PET-OMat-S (machine-learned potential) predicts that ZrNiGe2 in P4/nmm, no. 129 (remark: without LO-TO splitting) has a highest zone-center phonon frequency of 257 cm-1.
r2SCAN gives La8Co2Pt3 in C2/m, no. 12 a net magnetic moment of 0.00 μB/atom.